Computed values

When cubic PtCoSi (space group F-43m, #216) is calculated with MACE-MPA-0 (machine-learned potential), the cell volume is 167.4 Å³ and the number of formula units Z is 4.
When cubic LuH2 is calculated with MS2, the unit cell volume is 123.8 Å³ and the number of atoms in the cell is 12.
When tetragonal TiAl8 (space group I4/mmm, #139) is calculated with HISS+SOC, the cell volume is 288.5 Å³ and the number of atoms in the cell is 18.
We ran vdW-DF-cx on Be5Sc (space group P6/mmm) and found that its cell volume V (Z = 1) is 62.49 Å³.
When NaAlNH (space group P63mc) is calculated with HSE06, the cell volume is 90.30 Å³, the number of formula units Z is 2 and the volume per atom is 11.29 Å³.
We ran Stillinger-Weber (force field) on rhombohedral Cd5SSe2Te2 (space group R3m, #160) and found that its volume of the conventional unit cell (hexagonal axes) is 883.9 Å³, its number of formula units Z is 3 and its volume per atom is 29.46 Å³.
When MgBi2CrO6 (space group R3) is calculated with PBE+U, the unit cell volume (hexagonal axes) is 381.3 Å³ and the number of formula units Z is 3.
We ran LDA on rhombohedral SnPb3Si (space group R3m, #160) and found that its volume of the conventional unit cell (hexagonal axes) is 1025 Å³ and its number of formula units Z is 6.
We ran r2SCAN on orthorhombic Ca3Zn4 (space group Cmcm, #63) and found that its unit cell volume (Z = 4) is 658.0 Å³ and its volume per atom is 23.50 Å³.
We ran LDA on tetragonal LaRu2Si2N (space group I4/mmm, #139) and found that its cell volume V (12 atoms) is 185.8 Å³ and its volume per atom is 15.48 Å³.
We ran r²SCAN+U on Na3Li3Cr2F12 (space group Ia-3d) and found that its cell volume (160 atoms) is 1835 Å³.
We ran r2SCAN on CrB-type YSi (space group Cmcm) and found that its cell volume V is 173.8 Å³ and its number of atoms in the cell is 8.
When tetragonal LaScOs (space group P4/nmm, #129) is calculated with PET-MAD-S 1.6 (machine-learned potential) (remark: doubtful: it relaxed to a cell whose proportions differ from the given one's by over 8%), the unit cell volume (Z = 2) is 137.6 Å³.
We ran r2SCAN on triclinic Li6V2O7 (space group P-1, #2) and found that its conventional cell volume is 133.5 Å³, its number of formula units Z is 1 and its volume per atom is 8.900 Å³.
We ran r2SCAN on monoclinic InAl2PSb2 (space group Cm, #8) and found that its volume of the conventional unit cell is 337.0 Å³ and its number of atoms in the cell is 12.
We ran PBEsol on rhombohedral YAgAl4Ge2 (space group R-3m, #166) and found that its unit-cell volume (hexagonal axes) is 469.2 Å³ and its number of atoms in the cell is 24.